First-principles data

Formula & Space group & Functional & Result \\
\hline
Sr3W2O9 & C2/c & DFT-r2SCAN & conventional cell volume (Z = 4) 723.0 Å³ \\
As4SeS & P-3m1 & rev-vdW-DF2 & conventional cell volume 259.8 Å³; number of formula units Z 2 \\
NiRuF6 & P312 & DFT-PBEsol & conventional cell volume (8 atoms) 91.73 Å³ \\
YAgSTe & Pmm2 & DFT-r2SCAN & conventional cell volume 103.6 Å³; number of atoms in the cell 4 \\